Simulation summary

- GaZn4Mg5 (P4/mmm): DFT (r2SCAN) shortest Mg–Zn bond length 2.82 Å, shortest Mg–Ga bond length 2.89 Å
- C12H10CdCl2N6S2 (P2/c): r2SCAN+rVV10 shortest N–H bond length 1.03 Å, shortest C–H bond length 1.08 Å, shortest C–N bond length 1.18 Å, nearest-neighbour spacing d(N–N) 1.26 Å, nearest-neighbour spacing d(C–C) 1.37 Å, shortest C–S bond length 1.61 Å